Calculated properties

Ti3Nb3Au2 (space group R32) by r²SCAN => volume of the conventional unit cell (hexagonal axes, Z = 3) 409.3 Å³
tetragonal Rb2PbF2I4 (space group I4/mmm) by GGA-PBEsol => volume of the conventional unit cell 656.8 Å³, number of formula units Z 2
tetragonal CeNb2Sb4 (space group P4/mmm) by r2SCAN+rVV10 => volume of the conventional unit cell 179.6 Å³, number of formula units Z 1, volume per atom 25.66 Å³
tetragonal RhPtAl2 (space group P4/mmm) by r²SCAN => volume of the conventional unit cell 55.22 Å³, number of formula units Z 1
orthorhombic CrPSe2S (space group Fdd2) by GGA-PBE => volume of the conventional unit cell 1808 Å³, number of atoms in the cell 80
orthorhombic ZnZrO3 (zinc zirconate) (space group Pnma) by rigid-ion Morse (force field) => volume of the conventional unit cell (Z = 4) 230.5 Å³, volume per atom 11.52 Å³
tetragonal LaSb (lanthanum antimonide) (space group P4/mmm) by PET-OMat-S (machine-learned potential) => volume of the conventional unit cell (2 atoms) 62.50 Å³
ZnCo2S4 (space group Fd-3m) by GGA-PBEsol => volume of the conventional unit cell 852.9 Å³, number of formula units Z 8
FeCo5 (space group P-3m1) by revTPSS => volume of the conventional unit cell 64.56 Å³, number of formula units Z 1
rhombohedral Sc2GaAlO6 (space group R3) by MACE-MPA-0+D3(BJ) (machine-learned potential) => volume of the conventional unit cell (hexagonal axes) 308.5 Å³, number of formula units Z 3
rhombohedral CoGa4 (space group R-3m) by r2SCAN+rVV10 => volume of the conventional unit cell (hexagonal axes) 244.8 Å³, number of atoms in the cell 15, volume per atom 16.32 Å³
Pb3SiGe8 (space group P1) by GGA-PBEsol => volume of the conventional unit cell (12 atoms) 318.7 Å³